Simulation summary

Task: estimate the DFT (r2SCAN) result for ZnPt₃Y₂Si₄ [P4̄m2].
Answer: density of states at the Fermi level 0.27 per eV per atom

Q: What does DFT (PBEsol) give for Cu₃MgPd₂ [P4/mmm] (with the lattice vectors of Pd₂AgCu₃)?
A: The lowest zone-center optical phonon frequency (negative if imaginary) is 104.3 cm-1.

Q: What does DFT (r2SCAN) give for CaYAg10 [Pmmm]?
A: The yttrium 4d occupation number per atom is 2.0, the band center ε_4d − E_F of occupied Y states is -2.22 eV, the silver 4d occupation number per atom is 9.9 and the band center ε_4d − E_F of occupied Ag states is -4.94 eV.

Task: estimate the DFT (r2SCAN) result for Ba2CaAu2 [P4/mbm].
Answer: mean Bader atomic volume of barium 30.4 Å³, mean Bader atomic volume of calcium 27.5 Å³ and mean Bader atomic volume of gold 41.8 Å³

Task: estimate the DFT (PBEsol) result for SC16 GaAs [Pa3̄] ((111) plane strained biaxially by +1.5%) (remark: doubtful: differences from other cells or methods may come from unequal k-meshes, smearings or other settings).
Answer: lowest zone-center optical phonon frequency (negative if imaginary) 60.03 cm-1

Q: What does DFT (r2SCAN) give for Al₃Cu₂PtZr₃ [P6̄2m]?
A: The electron–phonon coupling constant λ is 0.26, the relative contribution of the three lowest phonon branches to λ is 13 %, the superconducting transition temperature is 0.00 K, the anisotropic T_c is 0.00 K, the electronic specific heat coefficient γ including electron-phonon enhancement is 11 mJ/(K² mol of formula units) and the DOS at E_F summed over both spin channels is 0.42 per eV per atom.

Task: estimate the DFT (r2SCAN) result for Sc₃SiN [P4/mbm].
Answer: mean net atomic charge of Sc from Bader analysis 1.49 e, mean net atomic charge of Si from Bader analysis -2.45 e and mean net atomic charge of N from Bader analysis -2.04 e

Task: estimate the r²SCAN+rVV10 result for UCr₂Rb₂S₆ [C2/m].
Answer: second-order elastic constant C11 91.7 GPa, second-order elastic constant C12 35.0 GPa, second-order elastic constant C13 19.9 GPa, second-order elastic constant C22 91.3 GPa, second-order elastic constant C23 22.6 GPa and second-order elastic constant C33 74.8 GPa

Task: estimate the DFT-LDA result for the neutral selenium vacancy (V(Se)) (site 2 of 2) in a sheet of Zr₃S₂Se₄ (27-atom host supercell).
Answer: work function φ 5.21 eV

Task: estimate the hybrid DFT (HSE06) result for Ag2ZnCl4 [I-4].
Answer: theoretical bandgap energy 3.85 eV

Experimentally, CaGdAlO4 (I4/mmm) has a refractive index of 1.916 (at 1060 nm).
Task: estimate the r²SCAN shifted to the HSE06 gap result for CaGdAlO4 [I4mm].
Answer: n(E ⊥ c) at 589 nm 1.94 and c-axis refractive index at 589 nm 1.98

Q: What does DFT (r2SCAN) give for ZrMgO₃ [R3c] (remark: without LO-TO splitting)?
A: The highest optical phonon frequency at Γ is 739 cm-1.